{"compound": "monoclinic LiMnF4", "space_group": "No. 14", "system": "gap: HSE06, wavelength: 589, thickness: 500", "method": "an independent-particle absorption spectrum (r2SCAN+U, shifted to HSE06's gap)", "theoretical optical absorption edge minus bandgap [eV]": 0.10, "polarization-dependent absorption edge shift [eV]": 0.68, "abs. coeff. (589 nm) [per μm]": 0.00, "theoretical maximum solar cell efficiency for a film 500 nm thick [%]": 0.2, "index of refraction n for 589 nm light": 1.59, "refractive-index anisotropy at 589 nm": 0.065}
{"compound": "K3BrO", "space_group": "Pm-3m", "system": "on the lattice of K3AuO", "method": "PBEsol", "avg. NN distance r_NN [Å]": 2.818, "average nearest-neighbor distance at the 12-coordinate Br site [Å]": 3.681}
{"compound": "PdCl2", "space_group": "C2/m", "method": "r2SCAN", "theoretical energy band gap [eV]": 1.0}
{"compound": "CsSr(N3)Cl2", "space_group": "Pm", "method": "r2SCAN+rVV10", "density ρ [g/cc]": 2.78, "formation energy ΔE_cp relative to the most competing phases [meV/atom]": 98, "cohesive energy [eV atom⁻¹]": 4.19}
{"compound": "orthorhombic MgRhIn2", "space_group": "No. 63", "method": "r2SCAN", "density ρ [g/cc]": 7.39, "cohesive energy [eV atom⁻¹]": 3.39, "D(E_F) [per eV per atom]": 0.32}
{"compound": "orthorhombic UTiO5", "space_group": "No. 57", "system": "(101) slab", "method": "r2SCAN+rVV10", "surface ionization potential (semilocal DFT) [eV]": 6.88, "surface χ (semilocal DFT) [eV]": 5.29}
{"compound": "rock-salt LuS", "method": "PBEsol+D3(BJ)", "Debye temperature derived from elastic moduli [K]": 308.4}
{"compound": "monoclinic Ni7AuIn4", "space_group": "No. 10", "system": "shear strain of +3% between the [100] and [010] directions", "method": "r2SCAN+rVV10", "theoretical energy band gap [eV]": 0.0}
{"compound": "trigonal GaBP2", "space_group": "No. 156", "method": "PBEsol", "remark": "doubtful", "static dielectric constant ε_0": 11}
{"compound": "tetragonal Co8Ni3Cu3", "space_group": "No. 123", "method": "r2SCAN", "formation energy per atom [eV atom⁻¹]": 0.0}
{"compound": "cubic Li2PdTl", "space_group": "No. 216", "method": "PBE", "density ρ [g/cc]": 7.87, "formation energy ΔE_cp relative to the most competing phases [meV/atom]": -38, "cohesive energy [eV atom⁻¹]": 2.61, "D(E_F) [per eV per atom]": 0.38}
{"compound": "tetragonal LaCuOTe", "space_group": "No. 129", "method": "r2SCAN", "density ρ [g/cc]": 7.02, "formation energy ΔE_cp relative to the most competing phases [meV/atom]": 9, "cohesive energy [eV atom⁻¹]": 5.32}
{"compound": "perovskite GdTiO3", "method": "PBE", "volume per atom [Å^3/atom]": 12}
{"compound": "GaCl", "space_group": "C2/m", "method": "HSE06", "theoretical energy band gap [eV]": 1.3}
{"compound": "tetragonal TaIr2Al", "space_group": "No. 123", "method": "MACE-MPA-0 (machine-learned potential)", "min. optical phonon freq. at Γ (imag. as negative) [cm-1]": 76.14}
{"compound": "rhombohedral MgHgSe2", "space_group": "No. 160", "method": "PBE", "min. optical phonon freq. at Γ (imag. as negative) [cm-1]": 33.15}
{"compound": "monoclinic Na2CO3", "space_group": "No. 9", "method": "r2SCAN", "net magnetic moment μ [μB per atom]": 0.0}
{"compound": "Heusler HfNi2Ga", "method": "PBEsol", "density of electronic states g(E) within roughly 0.2 eV on either side of the Fermi level [states/eV per atom]": 0.696, "mean Fermi speed [10⁵ m/s]": 3.612}
{"compound": "monoclinic LiLa2O2(PO4)", "space_group": "No. 5", "method": "HSE06", "theoretical minimum vertical gap between the valence and conduction bands [eV]": 6.48}
{"compound": "CaPtAl6", "space_group": "P4/mmm", "system": "wavelength: 633, thickness: 10", "method": "PBE, from the optical spectrum", "Drude plasma energy ħω_p [eV]": 5.05}
{"compound": "rhombohedral RuCuAl4", "space_group": "No. 166", "system": "(11-20) slab, film thickness 6.1 Å", "method": "r2SCAN", "density of electronic states g(E) within roughly 0.2 eV on either side of the Fermi level [states/eV per atom]": 0.594}
{"compound": "orthorhombic LaLuNi2O6", "space_group": "No. 44", "system": "ferromagnetic", "method": "LDA", "net magnetic moment μ [μB per atom]": 0.0}
{"compound": "cubic Sr4TeO3", "space_group": "No. 221", "method": "PBEsol", "arithmetic mean of the Voigt and Reuss shear moduli [GPa]": 38.89, "Young's modulus E in the Hill approximation [GPa]": 95.20, "Γ-point frequency of the computational cell's topmost phonon branch [cm-1]": 287.1, "VRH Poisson's ratio": 0.224, "longitudinal sound speed in the polycrystalline material [km s⁻¹]": 4.822, "speed of sound (shear waves, polycrystal) [km s⁻¹]": 2.876}
{"compound": "orthorhombic NiMnCl4", "space_group": "No. 18", "method": "r2SCAN+U", "density ρ [g/cc]": 3.38, "formation energy ΔE_cp relative to the most competing phases [meV/atom]": 49}